According to MEAM (force field), CoNiAl<sub>2</sub> [P4/mmm] (remark: doubtful: it relaxed to a cell whose proportions differ from the given one's by over 8%) has a unit cell volume of 47.36 Å³ and a number of atoms in the cell of 4.
According to HISS, Co<sub>2</sub>SiGe [P2<sub>1</sub>] has a unit cell volume (8 atoms) of 86.56 Å³.
At the r2SCAN level, Pd<sub>5</sub>Bi<sub>2</sub> [C2/m] shows a unit cell volume of 506.0 Å³ and a number of formula units Z of 4.
At the PET-OMAD-S (machine-learned potential) level, Y<sub>6</sub>ScGaN<sub>8</sub> [C2/m] shows a unit cell volume of 426.0 Å³ and a number of formula units Z of 2.
According to PBE, SrCaZr<sub>2</sub>O<sub>6</sub> [I-42m] has a conventional cell volume of 276.0 Å³ and a number of formula units Z of 2.
At the PBEsol level, Y3MgTl2 [P-3m1] shows a unit cell volume (Z = 1) of 155.4 Å³.
According to r2SCAN, Na<sub>2</sub>SrGeSb<sub>2</sub>(PO<sub>4</sub>)<sub>6</sub> [C2/c] has a unit-cell volume of 1803 Å³ and a number of formula units Z of 4.
At the r²SCANh level, La<sub>3</sub>AgO<sub>6</sub> [P2/m] shows a volume of the unit cell (Z = 1) of 154.1 Å³.
At the r2SCAN level, FeTi<sub>3</sub>S<sub>6</sub> [P-31c] shows a unit-cell volume of 360.6 Å³, a number of atoms in the cell of 20 and a volume per atom of 18.03 Å³.
At the LDA level, ScAl3N4 [Pm-3m] shows a cell volume (8 atoms) of 71.46 Å³ and a volume per atom of 8.932 Å³.
According to r2SCAN, RbZnP [P4/nmm] has a unit-cell volume of 146.0 Å³, a number of atoms in the cell of 6 and a volume per atom of 24.34 Å³.
According to r2SCAN, RbY<sub>12</sub>Ge<sub>10</sub>Te<sub>2</sub> [Cmmm] has a volume of the conventional unit cell of 1238 Å³ and a number of atoms in the cell of 50.
According to LDA, VMoN2 [P-6m2] has a unit cell volume (Z = 2) of 72.22 Å³ and a volume per atom of 9.028 Å³.
At the r2SCAN level, TbTh2Al6 [P6/mmm] shows a unit cell volume (18 atoms) of 403.0 Å³ and a volume per atom of 22.39 Å³.
According to r²SCAN+SOC, Ti2NAs [R3m] has a unit-cell volume (hexagonal axes, 12 atoms) of 153.8 Å³.
According to PET-OMat-S+D3(BJ) (machine-learned potential), HfZrSn<sub>3</sub>S<sub>5</sub>Se<sub>5</sub> [P3m1] has a conventional cell volume (15 atoms) of 357.2 Å³.
According to HSE06, Zr<sub>2</sub>AgAuZn<sub>2</sub> [Amm2] has a conventional cell volume of 214.1 Å³ and a number of atoms in the cell of 12.
According to r²SCAN+U, Cs<sub>2</sub>WOF<sub>5</sub> [I4mm] has a volume of the conventional unit cell of 385.6 Å³ and a number of formula units Z of 2.
At the PET-OMat-S (machine-learned potential) level, RuGa<sub>2</sub>Al<sub>6</sub> [P-62m] shows a unit cell volume of 146.9 Å³ and a number of formula units Z of 1.
At the PBEsol level, InGa2P2Bi [P3m1] shows a cell volume V of 152.6 Å³ and a number of atoms in the cell of 6.
At the PET-MAD-S 1.6 (machine-learned potential) level, La<sub>6</sub>Tl<sub>3</sub>In [Pmm2] shows a unit-cell volume of 319.6 Å³, a number of atoms in the cell of 10 and a volume per atom of 31.96 Å³.
At the SevenNet-0+D3(BJ) (machine-learned potential) level, MgZn4CdO6 [C2] shows a unit cell volume of 307.0 Å³ and a number of formula units Z of 2.
According to HSE06, CsKAs<sub>3</sub> [Fmmm] has a unit cell volume of 1483 Å³ and a number of formula units Z of 8.
At the r2SCAN level, TaAu<sub>5</sub> [P4/mmm] shows a unit cell volume (Z = 1) of 104.9 Å³ and a volume per atom of 17.48 Å³.